Computed values

AgSn₃Se₆ (R3, rhombohedral); r2SCAN+rVV10; energy above hull 94 meV/atom; cohesive energy 3.29 eV/atom; states at Fermi level 0.56 per eV per atom; unenhanced Sommerfeld coefficient 13.1 mJ/(mol K²); density 6.04 g/cm³; formation energy with spin-orbit coupling -0.310 eV/atom